[DFT-PBEsol] intermetallic CdPbBi2 (P-4m2): volume of the conventional unit cell (4 atoms) = 116.6 Å³